Task: estimate the r2SCAN+U, scaled to measurement result for monoclinic Ca(BF$_4$)$_2$ (No. 14).
Answer: Mn²⁺ luminescence energy from r2SCAN+U 2.51 eV

Task: estimate the r2SCAN+U, scaled to measurement result for norsethite BaMg(CO$_3$)$_2$ (No. 167).
Answer: Mn²⁺ luminescence energy from r2SCAN+U 1.90 eV